DFT results

When Ba2Sc2O5 (Ima2) (at 300 K) is calculated with r2SCAN, the phonon frequency at 50% of cumulative κ_lat (grain size 100 nm) is 58 cm^-1 and the phonon frequency at 90% of cumulative κ_lat (grain size 100 nm) is 370 cm^-1. When CB electrons in HfAl4C4 (P-3m1, no. 164) is calculated with r2SCAN + SOC (remark: The undoped crystal's own electrons and holes change the coefficient by 10 μV/K or more up to 10²⁰ per cm³ at 300 K, up to 10²¹ at 600 K and up to 10²¹ at 900 K, and the second set's often at heavier doping and lower temperature too. Those values, of which some even have their sign reversed, hang on the overlap, and on giving electrons and holes the same relaxation time. r2SCAN can close a real gap), the thermoelectric power at 600 K and a carrier density of 1e+18 cm⁻³ is 0 uV/K, the thermoelectric power at 600 K and a carrier density of 1e+19 cm⁻³ is 0 uV/K, the thermoelectric power at 600 K and a carrier density of 1e+20 cm⁻³ is -1 uV/K and the thermoelectric power at 600 K and a carrier density of 1e+21 cm⁻³ is -13 uV/K. When In0.5Al0.5As/AlAs0.6875Sb0.3125 on InP(001) is calculated with HSE06 + SOC, the band offset CBM(AlAs0.6875Sb0.3125) − CBM(In0.5Al0.5As) is 0.274 eV, the band offset VBM(In0.5Al0.5As) − VBM(AlAs0.6875Sb0.3125) is -0.180 eV, the calculated Eg(In0.5Al0.5As) is 1.429 eV and the calculated Eg(AlAs0.6875Sb0.3125) is 1.523 eV. When Te on I's site in ThNI (P4/nmm) is calculated with HSE06, the ε(3+/0) − Ev is 0.72 eV, the Ec − ε(3+/0) is 3.00 eV, the ε(0/-) − Ev is 1.01 eV and the Ec − ε(0/-) is 2.70 eV. We ran r2SCAN+rVV10 on C3H5F5N2O2V2 (P21, no. 4) and found that its avg. Bader vol. (V) is 7.2 Å^3, its avg. Bader vol. (C) is 9.8 Å^3, its avg. Bader vol. (O) is 17.7 Å^3, its avg. Bader vol. (N) is 13.6 Å^3, its avg. Bader vol. (H) is 4.0 Å^3 and its avg. Bader vol. (F) is 13.5 Å^3. We ran r2SCAN+U on LiCo(SO4)F (P-1) (at 600 K) and found that its phonon frequency at 50% of cumulative κ_lat (grain size 100 nm) is 65 cm^-1 and its phonon frequency at 90% of cumulative κ_lat (grain size 100 nm) is 244 cm^-1. We ran r2SCAN on La2IrAl3 (P63/mmc) and found that its interband ε2 at 3 eV is 16 and its interband ε2 at 5 eV is 8.4. When AuIrS2 (R-3m, no. 166) is calculated with r2SCAN, the nearest-neighbour bond length d(Au–S) is 2.30 Å and the nearest-neighbour bond length d(Ir–S) is 2.37 Å. We ran r2SCAN+rVV10 on CeBr2 (R3m, no. 160) and found that its E_hull is 5 meV atom⁻¹, its E_coh per atom is 4.41 eV per atom and its calculated density is 5.06 g/cm^3. When Li3Mg13 (Amm2, no. 38) is calculated with r2SCAN, the real relative permittivity (n² − k²) at 633 nm is -30 and the ε″(633 nm) is 13. We ran r2SCAN on LaFeIrGe2 (I-4m2) and found that its abs(m_spin) on Fe (SOC) is 2.88 μB. When Mg4Ag3Ga4 (C2/m, no. 12) is calculated with r2SCAN, the interband ε2 at 0.5 eV is 92, the interband ε2 at 0.75 eV is 48, the interband ε2 at 1 eV is 29, the interband ε2 at 1.25 eV is 27, the interband ε2 at 1.5 eV is 34 and the interband ε2 at 2 eV is 25.